crystal & symmetry & system & method & remark & result \\
\hline
NaNdTiO4 & P4/nmm & Co on Ti's site & r²SCAN with HSE06 band edges & further charges may be stable; The perfect crystal gains by a distortion that a defect or a carrier set off in another calculation, so it is probably unstable at 0 K, and these numbers are for the undistorted form; 4f levels left out & (2+/+) double donor level above the valence band 0.22 eV; (2+/+) double donor level below the conduction band 4.06 eV; (+/0) donor level above the valence band 1.24 eV; donor ionization energy (+/0) 3.05 eV; acceptor ionization energy (0/-) 1.81 eV; (0/-) acceptor level below the conduction band 2.48 eV \\
lapieite (NiCuSbS$_3$) & - & Fe-on-Ni substitution & r²SCAN with HSE06 band edges & further charges may be stable & (+/0) donor level above the valence band 0.65 eV; donor ionization energy (+/0) 0.77 eV \\
Ag2MgGeS4 & I-4 & Mg vacancy & r²SCAN with HSE06 band edges & further charges may be stable & (2+/0) transition level above the valence band 0.37 eV; (2+/0) transition level below the conduction band 2.05 eV; (0/2-) transition level above the valence band 0.94 eV; (0/2-) transition level below the conduction band 1.49 eV \\
MgCdTe2 & I-42d & Mg vacancy & r²SCAN+rVV10 with HSE06 band edges & further charges may be stable & (2+/0) transition level above the valence band 0.37 eV; (2+/0) transition level below the conduction band 2.08 eV; (-/2-) double acceptor level above the valence band 1.09 eV; (-/2-) double acceptor level below the conduction band 1.36 eV \\
C-type Y$_2$O$_3$ & - & complex formed by a Si-on-Y substitution and an O vacancy & PBE0 & - & (3+/2+) triple donor level above the valence band 3.75 eV; (2+/+) double donor level above the valence band 4.38 eV; (+/-) transition level above the valence band 4.93 eV; (-/3-) transition level above the valence band 5.50 eV \\
monoclinic As$_2$Se$_3$ & P2$_1$/c & Mg-on-As substitution, Wyck. 4e, frac. coords [0.37, 0.2, 0.76] & r²SCAN+rVV10 with HSE06 band edges & further charges may be stable & (+/-) transition level above the valence band 0.52 eV; (+/-) transition level below the conduction band 1.48 eV \\
orthorhombic ThBaBr$_6$ & Pmma & Tb-on-Th substitution & r²SCAN+rVV10 with HSE06 band edges & further charges may be stable; 4f levels left out & acceptor ionization energy (0/-) 0.97 eV; (0/-) acceptor level below the conduction band 3.02 eV \\
RhSbS3 & Pnma & Cl on S's site, site 4c at 0.17 0.25 0.49 & r²SCAN with HSE06 band edges & - & (+/0) donor level above the valence band 1.23 eV; donor ionization energy (+/0) 0.01 eV \\
tetragonal Al$_2$ZnGeN$_4$ & I$\bar{4}$2m & antisite Al on the Ge sublattice & r²SCAN with HSE06 band edges & - & acceptor ionization energy (0/-) 0.82 eV; (0/-) acceptor level below the conduction band 3.41 eV \\
InTa(PO$_{4}$)$_{2}$(SO$_{4}$) & Cc & substitutional Mg impurity at the In site & r²SCAN with HSE06 band edges & further charges may be stable & acceptor ionization energy (0/-) 1.93 eV; (0/-) acceptor level below the conduction band 3.12 eV \\
kesterite SnZnAg$_2$Te$_4$ & - & Sb-on-Sn substitution & HSE & - & (+/0) donor level above the valence band 0.43 eV; donor ionization energy (+/0) 0.45 eV \\
monoclinic HfO2 & P21/c & Ba on Hf's site next to N on O's site & HSE & Ba_Hf–N_O(+4) may not be converged; the host may rearrange around Ba_Hf–N_O(+3); the host may rearrange around Ba_Hf–N_O(+4) & (4+/3+) transition level above the valence band 0.22 eV; (4+/3+) transition level below the conduction band 5.47 eV \\